When CoNiIr4Si4 in P-3m1 ((2+2) SL) is calculated with HSE, the calculated bandgap energy is 0.0 eV.

When a vacant hafnium site next to a vacant oxygen site (VHf–VO) in baddeleyite-type hafnia is calculated with PBE0, the charge-state transition level (-2/-3) referenced to the VBM is 5.53 eV.

When C12H6F2N2O2 in P-1 is calculated with r2SCAN+rVV10, the Bader volume averaged over C sites is 9.3 Å^3, the Bader volume averaged over H sites is 5.7 Å^3, the Bader volume averaged over O sites is 14.1 Å^3, the Bader volume averaged over N sites is 17.6 Å^3 and the Bader volume averaged over F sites is 15.3 Å^3.

When Li4NpS5 in I4/m is calculated with r²SCAN, the hull distance is 70 meV atom⁻¹, the cohesive energy per atom is 3.96 eV/atom, the crystal density is 3.89 g/cm^3 and the formation energy with SOC is -1.431 eV/atom.

We ran r²SCAN on Hf5Si3 in P63/mcm and found that its atomic volume is 18 Å³ per atom.

We ran r²SCAN on Ca2NiRhGe4 in Amm2 and found that its Fermi-level DOS projected onto Ca 3d orbitals (per eV per Ca atom) is 0.24, its Fermi-level DOS projected onto Ni 3d orbitals (per eV per Ni atom) is 0.41, its Fermi-level DOS projected onto Rh 4d orbitals (per eV per Rh atom) is 0.45, its Fermi-level DOS projected onto Ge 4s orbitals (per eV per Ge atom) is 0.056 and its Fermi-level DOS projected onto Ge 4p orbitals (per eV per Ge atom) is 0.32.

We ran r2SCAN+U on NaBaUCl6 in P-31c and found that its magnetic moment is 0.3 μ_B/atom.

We ran r2SCAN+rVV10 on MgAg(110) grown on V2O5(001) (remark: this method failed a lab check: work of separation) and found that its interfacial work of separation is 2.05 J/m^2.